{"formula": "F1 O1 V1", "sg": "P2_1/c", "xc": "DFT (PBEsol)", "cell volume V (Z = 4) [Å³]": 119.7}
{"formula": "CrCu2", "sg": "I4/mmm", "xc": "hybrid DFT (HSE06)", "remark": "not the ground state; doubtful", "cell volume V [Å³]": 69.35, "number of atoms in the cell": 6, "volume per atom [Å³]": 11.56}
{"formula": "Zr2SiGeO8", "sg": "I-4", "xc": "DFT (PBEsol)", "cell volume V [Å³]": 242.5, "number of formula units Z": 2}
{"formula": "Ir4 Sr3 Zn2", "sg": "C2/m", "xc": "DFT (r2SCAN)", "cell volume V (Z = 2) [Å³]": 409.0, "volume per atom [Å³]": 22.72}
{"formula": "SnICl", "sg": "Pnma", "xc": "r2SCAN+rVV10", "cell volume V [Å³]": 364.4, "number of formula units Z": 4}
{"formula": "Tl2ZnF4", "sg": "I4/mmm", "xc": "DFT (r2SCAN)", "cell volume V (Z = 2) [Å³]": 234.0, "volume per atom [Å³]": 16.72}
{"formula": "As1 In24 O56 V7", "sg": "Fmm2", "xc": "DFT (r2SCAN)", "cell volume V [Å³]": 4196, "number of formula units Z": 4}
{"formula": "KSe8", "sg": "I4/mmm", "xc": "HISS", "cell volume V [Å³]": 639.6, "number of formula units Z": 2, "volume per atom [Å³]": 35.53}
{"formula": "TaMnNi6", "sg": "P4/mmm", "xc": "MACE-MPA-0 (machine-learned potential)", "cell volume V [Å³]": 95.80, "number of formula units Z": 1}
{"formula": "As1 Li3", "sg": "Fm-3m", "xc": "PBEsol+D3", "cell volume V (Z = 4) [Å³]": 217.2, "volume per atom [Å³]": 13.57}
{"formula": "Ba1 Ga2 Se4", "sg": "Cccm", "xc": "r2SCAN+rVV10", "cell volume V (Z = 4) [Å³]": 801.6}
{"formula": "Ca1 Sc1 Se2", "sg": "P4/mmm", "xc": "revTPSS", "cell volume V [Å³]": 90.94, "number of atoms in the cell": 4}
{"formula": "Ge1 Pb7 Sn8", "sg": "P-4", "xc": "DFT (r2SCAN)", "cell volume V [Å³]": 597.6, "number of atoms in the cell": 16}
{"formula": "MoWO6", "sg": "P4mm", "xc": "DFT (PBE)", "cell volume V (8 atoms) [Å³]": 115.9}
{"formula": "calcite-type InBO3", "xc": "DFT (LDA)", "cell volume V (hexagonal axes) [Å³]": 309.2, "number of atoms in the cell": 30}
{"formula": "Cd1 O3 Zn2", "sg": "Cm", "xc": "DFT (r2SCAN)", "cell volume V (24 atoms) [Å³]": 317.9}
{"formula": "Sr3Rh4Zn2", "sg": "C2/m", "xc": "DFT (r2SCAN)", "cell volume V [Å³]": 398.7, "number of atoms in the cell": 18}
{"formula": "Al4 P1 Sb3", "sg": "Pmm2", "xc": "DFT (PBE)", "cell volume V [Å³]": 220.7, "number of atoms in the cell": 8}
{"formula": "WMoTe4", "sg": "Pm", "xc": "PBE+D3(BJ)", "cell volume V (12 atoms) [Å³]": 294.4}
{"formula": "Cs2 Hg1 Pb1", "sg": "P6_3/mmc", "xc": "r2SCAN+rVV10", "cell volume V (Z = 2) [Å³]": 351.1}
{"formula": "Mo2 N1", "sg": "P6_3/mmc", "xc": "DFT (PBE)", "cell volume V [Å³]": 72.64, "number of atoms in the cell": 6, "volume per atom [Å³]": 12.11}
{"formula": "In2ZrSe3", "sg": "P21/m", "xc": "r2SCAN+rVV10", "cell volume V (Z = 2) [Å³]": 324.8}
{"formula": "RuBe2Si", "sg": "I4/mmm", "xc": "DFT (r2SCAN)", "cell volume V (16 atoms) [Å³]": 169.0}
{"formula": "CsCl-type MnPd", "xc": "WC", "remark": "not the ground state", "cell volume V [Å³]": 29.19, "number of formula units Z": 1, "volume per atom [Å³]": 14.60}
{"formula": "Al1 O9 V3", "sg": "C2/c", "xc": "r2SCAN+U", "cell volume V [Å³]": 756.1, "number of formula units Z": 4, "volume per atom [Å³]": 14.54}
{"formula": "Sc1 Zn2", "sg": "P6_3/mmc", "xc": "DFT (PBEsol)", "cell volume V [Å³]": 194.0, "number of atoms in the cell": 12}
{"formula": "Cd1 Cl2", "sg": "P-3m1", "xc": "vdW-DF-C09", "cell volume V [Å³]": 71.94, "number of atoms in the cell": 3, "volume per atom [Å³]": 23.98}
{"formula": "HfMoCN", "sg": "P3m1", "xc": "DFT (PBEsol)", "cell volume V (Z = 1) [Å³]": 43.75}
{"formula": "O9 Rb2 Si4", "sg": "P-1", "xc": "MS2", "cell volume V (Z = 2) [Å³]": 501.3}
{"formula": "HfPt7", "sg": "Fm-3m", "xc": "GFN1-xTB (tight binding)", "cell volume V [Å³]": 584.6, "number of atoms in the cell": 32, "volume per atom [Å³]": 18.27}
{"formula": "Al1 In1 Li2 Se4", "sg": "I-4", "xc": "DFT (PBEsol)", "cell volume V (16 atoms) [Å³]": 389.7}
{"formula": "Mo1 Pd3", "sg": "I4/mmm", "xc": "SCAN+rVV10", "cell volume V (Z = 2) [Å³]": 116.5}